Simulation summary

With HSE06 hybrid DFT, we obtain for MnCoSe4 [P2/m] a calculated E_gap of 0.0 eV.

With HSE06 hybrid DFT, we obtain for Ru4TiGe3 [Pmmm] a calculated E_gap of 0.0 eV.